Calculated properties

crystal & symmetry & theory & electrochemical window width versus lithium [V] \\
\hline
ordered Rb$_{0.5}$Li$_{0.5}$Cl & P3$_{1}$21, no. 152 & PBE0 & 3.91 \\